DFT results

Rb2NaRhI2Br4 in C2/m by r2SCAN -> cell volume (Z = 2) 709.0 Å³, volume per atom 35.45 Å³
LiVS2 in P6_3/mmc by r2SCAN+rVV10 -> volume of the unit cell (Z = 2) 119.0 Å³, volume per atom 14.88 Å³
TiAl3 in P4/mmm by LDA -> unit cell volume 62.19 Å³, number of formula units Z 1
Zr3TaC4 in R-3m by PBE -> unit cell volume (hexagonal axes) 301.1 Å³, number of atoms in the cell 24
LaZn9In2 in R-3m by r2SCAN -> unit cell volume (hexagonal axes) 637.2 Å³, number of formula units Z 3, volume per atom 17.70 Å³
ordered Ni2Ge0.5Si0.5 in Pmn2_1 by PBEsol -> unit cell volume 132.6 Å³, number of atoms in the cell 12, volume per atom 11.05 Å³
Co3FePdNi3 in P4mm by MACE-MPA-0 (machine-learned potential) -> cell volume 93.82 Å³, number of atoms in the cell 8, volume per atom 11.73 Å³
La4Co2Zn3 in P2/m by PBEsol -> volume of the unit cell (9 atoms) 198.0 Å³, volume per atom 22.00 Å³
Ni2PtGa in I-4m2 by r2SCAN -> unit cell volume (Z = 2) 100.2 Å³
TbCu3Te3 in R-3 by r2SCAN+rVV10 -> unit cell volume (hexagonal axes) 982.8 Å³, number of atoms in the cell 42
Au6InSn2 in C2/m by rMS-RPBEl -> conventional cell volume 359.1 Å³, number of atoms in the cell 18
TiAl2 in Cmmm by r2SCAN -> unit cell volume 188.5 Å³, number of formula units Z 4
MgPt4CuGa2 in R-3m by r2SCAN -> unit cell volume (hexagonal axes, 24 atoms) 346.6 Å³, volume per atom 14.44 Å³
AgBS2 in I-42d by PBE -> conventional cell volume (Z = 4) 261.7 Å³
Ag6As2O6SeS in R3 by rMS-RPBEl -> conventional cell volume (hexagonal axes) 963.5 Å³, number of formula units Z 3
Hf2Co3Ni4 in Fmmm by r2SCAN -> volume of the conventional unit cell (36 atoms) 453.2 Å³, volume per atom 12.59 Å³
InGa2As3 in I-4m2 by GFN1-xTB (tight binding) -> unit-cell volume 294.4 Å³, number of formula units Z 2
Cu3AsCl3 in Pm by PBEsol -> volume of the unit cell (7 atoms) 144.5 Å³
BaGd2ZnO5 in Pnma by PBEsol -> volume of the conventional unit cell (Z = 4) 502.9 Å³
SrCu7O12 in Im-3 by PBEsol -> volume of the unit cell 382.5 Å³, number of formula units Z 2, volume per atom 9.563 Å³
KBiSn2O6 in P4mm by r2SCAN -> unit-cell volume (Z = 1) 136.8 Å³, volume per atom 13.68 Å³
Pt10NiPd in Cm by PBEsol -> unit-cell volume (Z = 2) 354.1 Å³
InAlNSb in R3m by HISS -> conventional cell volume (hexagonal axes, 24 atoms) 471.0 Å³, volume per atom 19.62 Å³
RhSn4 in I4_1/acd by r2SCAN -> volume of the conventional unit cell 932.9 Å³, number of atoms in the cell 40
La2Rh4Sb3Te in P-4m2 by r2SCAN -> volume of the conventional unit cell (10 atoms) 219.8 Å³
GeSb2Se6 in P-31m by r2SCAN+rVV10 -> volume of the conventional unit cell 235.5 Å³, number of formula units Z 1
ordered In0.6Al0.4As0.2Sb0.8 in R3m by HSE06 -> cell volume (hexagonal axes, 30 atoms) 940.1 Å³
W3Al in Immm by EAM (force field) -> unit cell volume (Z = 2) 132.0 Å³
BeScAlSe4 in I-4 by r2SCAN -> conventional cell volume 345.7 Å³, number of atoms in the cell 14, volume per atom 24.69 Å³
VRu2B in Fm-3m by r2SCAN -> unit-cell volume 185.0 Å³, number of atoms in the cell 16
Zr6InC in R-3 by r2SCAN -> unit cell volume (hexagonal axes) 505.4 Å³, number of atoms in the cell 24
ordered Ga0.25Al0.75P0.5As0.5 in Amm2 by HSE06 -> cell volume (16 atoms) 346.9 Å³